formula	space group	theory	result
Cs3TeI	P21/m, No. 11	r2SCAN+rVV10	unit cell volume 519.9 Å³; number of atoms in the cell 10
LaScSi	I4/mmm	PBE	unit cell volume 303.7 Å³; number of atoms in the cell 12
Pb5Sn2Se7	Immm, No. 71	GFN1-xTB (tight binding)	unit cell volume (28 atoms) 695.6 Å³
Zr4GeP2	Cmcm	r²SCAN	unit cell volume (Z = 4) 556.9 Å³
stannite Cu2CdGeSe4	-	r2SCAN+rVV10	unit cell volume (16 atoms) 364.0 Å³
Sr8HgSn7O24	P-1, No. 2	r2SCANh	unit cell volume (Z = 1) 532.0 Å³
Cu2BeO3	I-4m2, No. 119	HSE06	unit cell volume 112.7 Å³; number of formula units Z 2; volume per atom 9.390 Å³
B2 CoFe	Pm-3m, No. 221	EAM (force field)	unit cell volume (Z = 1) 22.75 Å³
PtCo3GeSi3	R3	PBEsol	unit cell volume (hexagonal axes, 24 atoms) 283.0 Å³
D1a WNi4	-	r²SCAN	unit cell volume 113.6 Å³; number of formula units Z 2; volume per atom 11.36 Å³
W2Si3	I4/mmm, No. 139	r²SCAN	unit cell volume (Z = 2) 136.7 Å³
Au3In	Pmmn, No. 59	TM	unit cell volume (Z = 2) 143.5 Å³
Hf3Ti2TaN6	Cm	r²SCAN	unit cell volume 259.4 Å³; number of formula units Z 2
CuRhP2S6	P-31c, No. 163	r2SCAN+rVV10	unit cell volume 377.4 Å³; number of atoms in the cell 20
Cs2LiBiCl6	Fm-3m, No. 225	r²SCAN	unit cell volume 1192 Å³; number of atoms in the cell 40
GaAl2P2As	Imm2	PET-OMat-S (machine-learned potential)	unit cell volume (Z = 2) 260.9 Å³